DFT results

crystal, symmetry, theory, remark, B/G, speed of longitudinal sound waves [km s⁻¹], shear wave velocity [km s⁻¹], average elastic wave velocity v_m [km s⁻¹], Θ_D [K], theoretical minimum κ_L [W m⁻¹ K⁻¹]
BaSb2S4, Cmcm, r2SCAN+rVV10, -, 2.40, 4.50, 2.33, 2.60, 263, 0.58
Sc-Hf-Al compound Sc4HfAl2, "R-3m, No. 166", r²SCAN, "metallic, and in good metals electrons carry most of the heat", 1.90, 5.17, 2.87, 3.20, 343, 0.79
La2MoMnSi2C, "Cm, No. 8", r²SCAN, "metallic, and in good metals electrons carry most of the heat", 1.61, 4.68, 2.73, 3.03, 333, 0.77
Ba5Mn3O12F, "P63/m, No. 176", r2SCAN+U, -, 2.45, 4.60, 2.37, 2.65, 304, 0.77
FeGeF4, "C2/c, No. 15", r2SCAN+U+rVV10, -, 2.14, 3.25, 1.74, 1.95, 241, 0.65
Sr2CoPdO6 (strontium cobalt palladium oxide), "P-1, No. 2", r2SCAN+U, -, 2.62, 5.53, 2.78, 3.12, 402, 1.2
Sr4Hf3O10, I4/mmm, r²SCAN, -, 1.68, 6.24, 3.60, 3.99, 488, 1.3
La2Pd12Si7 (lanthanum palladium silicide), "P-3, No. 147", r²SCAN, "metallic, and in good metals electrons carry most of the heat", 2.72, 5.18, 2.57, 2.89, 340, 0.90
Rb2Sn(PO4)2, "P-3, No. 147", r²SCAN, -, 2.02, 4.54, 2.48, 2.76, 326, 0.83
Cu3GeSe2S2, C2, r²SCAN, "metallic, and in good metals electrons carry most of the heat", 2.65, 4.78, 2.40, 2.69, 298, 0.74
Ba3Co2O8, R-3m, r2SCAN+U, -, 2.28, 4.75, 2.50, 2.79, 335, 0.88
CaCu3Ge4O12, Im-3, r²SCAN, -, 1.68, 8.18, 4.71, 5.23, 738, 2.2
YSc2Te4 (yttrium scandium telluride), "C2/m, No. 12", r2SCAN+rVV10, "metallic, and in good metals electrons carry most of the heat", 1.82, 3.93, 2.21, 2.46, 235, 0.48
SrCuMn2Se4 (strontium copper manganese selenide), "Cmcm, No. 63", r²SCAN, "metallic, and in good metals electrons carry most of the heat", 4.07, 3.79, 1.63, 1.84, 196, 0.50
Ba5Ge2Sb, "I4/mcm, No. 140", r²SCAN, -, 1.59, 3.19, 1.86, 2.07, 181, 0.33
BaMn2O4 (barium manganese oxide), "P21/m, No. 11", r2SCAN+U, -, 2.42, 5.39, 2.78, 3.11, 385, 1.1